DFT results

Task: estimate the r²SCAN result for M'-YTaO4.
Answer: magnetic moment 0.00 μB/formula unit

Task: estimate the PBEsol+SOC result for orthorhombic Ce2Zn2Al4SiGe [Amm2, orthorhombic] (remark: another spin order may be lower).
Answer: net magnetic moment 0.69 μB per formula unit

Task: estimate the SCAN result for CsCl-type RhMn (remark: other calculations of this phase find no net moment).
Answer: magnetic moment 4.13 μB/formula unit

Q: What does GGA-PBEsol give for orthorhombic K2AgBi [Cmcm, orthorhombic]?
A: The total magnetic moment is 0.00 μB/formula unit.